Calculated properties

DFT-HSE06 predicts that Pr at the Na position in trisodium arsenide [No. 194] (site 4f at 1/3 2/3 0.58) (remark: further charges may be stable; 4f levels left out) has a transition level ε(1+/2+) measured from the VBM of 0.70 eV, a transition level ε(1+/2+) measured down from the CBM of 0.04 eV, a transition level ε(0/1+) measured from the VBM of 0.74 eV and a transition level ε(0/1+) measured down from the CBM of 0.00 eV.

DFT-r2SCAN gives Ge3PtSr [No. 107] an ε′(633 nm) of 0.67 and an imaginary part of the dielectric constant at a wavelength of 633 nm of 15.

r²SCAN+rVV10 predicts that AuZn(100) on a CuSbS2(001) substrate (remark: this method failed a lab check: work of separation) has an interface separation energy of 1.07 J/m^2.

DFT-r2SCAN gives YbFe2Ge2 [I4/mmm] an interband ε2 at 3 eV of 10 and an interband ε2 at 5 eV of 8.3.

DFT-r2SCAN predicts that GaNPtSr2 [No. 11] has a N 2p orbital occupancy per atom of 4.5 and an occupied N 2p band center relative to the Fermi level of -2.65 eV.

DFT-r2SCAN predicts that AgCCa2Ir [No. 123] has a L* value of 69, a CIE 1976 a* coordinate of -1, a b* coordinate in CIELAB colour space of -2 and a chroma C* of 2.

DFT-r2SCAN predicts that Be4LiPt [No. 216] has a position of the reflectivity dip of 610 nm and a reflectivity at the dip of 33 %.

DFT-r2SCAN predicts that MoZn6 [No. 225] has a rate of change of the top mode's frequency with pressure of 5.1 cm-1/GPa, a mode Grüneisen parameter γ of the highest optical phonon of 2.20, a lowest mode Grüneisen parameter γi, excluding modes below 50 cm-1 of -0.2 and an elastic bulk modulus of 109 GPa.